DFT results

Pd5TlP in P4/mmm
functional: PBEsol + SOC
ħω_max: 42 meV

YRhSn in P-62m
functional: PBEsol + SOC
ħω_max: 26 meV

CaPt3P in P4/nmm
functional: PBEsol + SOC
ħω_max: 59 meV

Zr6Ni16Si7 G-phase
functional: r²SCAN
ħω_max: 50 meV